Ru3Mo3Ni2 (P4mm), on the lattice of W3Mo3Ni2 by DFT-HSE06 → calculated band gap 0.00 eV
MoWS2Te2 (P2/m), atomically thin sheet, 2 layers by HISS → calculated band gap 1.54 eV
C8H8Br4 (P21/c), +2.25% biaxial strain in the (001) plane, other dimensions held by HSE06+D3 → calculated band gap 4.59 eV
CuCoP2O8 (P21/m) by DFT-HSE06 → calculated band gap 1.37 eV
Mo3Ta2Ti (P4/mmm) by DFT-r2SCAN → calculated band gap 0.00 eV
gamma-yttrium disilicate by DFT-HSE06 → calculated band gap 6.73 eV
nickel orthosilicate spinel by revPBE → calculated band gap 1.32 eV
Mo3HfC2N2 (P-3m1), on the lattice of NbMo3C2N2 by DFT-HSE06 → calculated band gap 0.00 eV
BiAgCuO4 (P-1) by DFT-HSE06 (remark: doubtful) → calculated band gap 0.31 eV
Sn5SSe3Te (R3m), at 1 GPa by DFT-PBEsol → calculated band gap 0.00 eV
Bi3RbO4Cl2 (Amm2) by DFT-HSE06 → calculated band gap 3.56 eV
brownmillerite-type dicalcium aluminate by DFT-HSE06 → calculated band gap 5.33 eV